Within DFT (r2SCAN), SrCu3Zn2 (Cmcm) is found to have a unscreened plasma energy of free electrons of 4.50 eV, a least unscreened plasma energy over polarisations of 3.40 eV, a lowest plasmon of 10.96 eV, a plasmonic quality −ε1/ε2 at 633 nm of 1.1, a sunlight absorbed by an opaque piece of 28 % and a daylight through a 10 nm film of 33 %. GaPdNi (Pnma) was studied in DFT (r2SCAN), where its unscreened plasma energy of free electrons equals 4.06 eV, its least unscreened plasma energy over polarisations equals 2.90 eV, its lowest plasmon equals 14.16 eV, its plasmonic quality −ε1/ε2 at 633 nm equals 0.31, its sunlight absorbed by an opaque piece equals 39 % and its daylight through a 10 nm film equals 28 %. Ti2IrPtCu2In2 (P-4m2) was studied in DFT (r2SCAN), where its unscreened plasma energy of free electrons equals 2.94 eV, its least unscreened plasma energy over polarisations equals 2.87 eV, its lowest plasmon equals 13.68 eV, its sunlight absorbed by an opaque piece equals 49 %, its daylight through a 10 nm film equals 26 % and its width of hyperbolic range equals 0.00 eV. Within DFT (r2SCAN), RhYbGe (Pnma) is found to have a unscreened plasma energy of free electrons of 2.54 eV, a least unscreened plasma energy over polarisations of 1.89 eV, a lowest plasmon of 15.47 eV, a plasmonic quality −ε1/ε2 at 633 nm of 0.12, a sunlight absorbed by an opaque piece of 45 % and a daylight through a 10 nm film of 35 %. Within DFT (r2SCAN), AuCu₄Sr₂As₃ (P4̄m2) is found to have a unscreened plasma energy of free electrons of 3.60 eV, a least unscreened plasma energy over polarisations of 1.68 eV, a lowest plasmon of 13.79 eV, a sunlight absorbed by an opaque piece of 51 %, a daylight through a 10 nm film of 39 % and a width of hyperbolic range of 0.17 eV. Within DFT (r2SCAN), RuV₂Ta₃ (P4/mmm) is found to have a unscreened plasma energy of free electrons of 5.68 eV, a least unscreened plasma energy over polarisations of 4.10 eV, a lowest plasmon of 21.85 eV, a plasmonic quality −ε1/ε2 at 633 nm of 0.02, a sunlight absorbed by an opaque piece of 38 % and a daylight through a 10 nm film of 20 %. Sc₂GeAs (Cmcm) was studied in DFT (r2SCAN), where its unscreened plasma energy of free electrons equals 2.90 eV, its least unscreened plasma energy over polarisations equals 2.28 eV, its lowest plasmon equals 16.93 eV, its sunlight absorbed by an opaque piece equals 55 %, its daylight through a 10 nm film equals 28 % and its width of hyperbolic range equals 0.00 eV. Sr2RhAs (Amm2) was studied in r2SCAN+rVV10, where its unscreened plasma energy of free electrons equals 2.00 eV, its least unscreened plasma energy over polarisations equals 1.02 eV, its lowest plasmon equals 12.06 eV, its sunlight absorbed by an opaque piece equals 57 %, its daylight through a 10 nm film equals 31 % and its width of hyperbolic range equals 0.07 eV. Within DFT (r2SCAN), Zn₃Cu₃Ni₂ (P6̄2m) is found to have a unscreened plasma energy of free electrons of 6.10 eV, a least unscreened plasma energy over polarisations of 6.00 eV, a lowest plasmon of 12.02 eV, a plasmonic quality −ε1/ε2 at 633 nm of 0.38, a sunlight absorbed by an opaque piece of 33 % and a daylight through a 10 nm film of 27 %. Sn₃AlHf₂ (Amm2) was studied in DFT (r2SCAN), where its unscreened plasma energy of free electrons equals 3.52 eV, its least unscreened plasma energy over polarisations equals 2.78 eV, its lowest plasmon equals 15.96 eV, its sunlight absorbed by an opaque piece equals 44 %, its daylight through a 10 nm film equals 18 % and its width of hyperbolic range equals 0.00 eV. Within DFT (r2SCAN), In₅Ag₆Mg (C2/m) is found to have a unscreened plasma energy of free electrons of 7.40 eV, a least unscreened plasma energy over polarisations of 6.48 eV, a lowest plasmon of 9.20 eV, a plasmonic quality −ε1/ε2 at 633 nm of 1.6, a sunlight absorbed by an opaque piece of 16 % and a daylight through a 10 nm film of 24 %. CuTiZr₂ (P4/mmm) was studied in DFT (r2SCAN), where its unscreened plasma energy of free electrons equals 3.45 eV, its least unscreened plasma energy over polarisations equals 2.77 eV, its lowest plasmon equals 15.43 eV, its plasmonic quality −ε1/ε2 at 633 nm equals 0.62, its sunlight absorbed by an opaque piece equals 35 % and its daylight through a 10 nm film equals 25 %.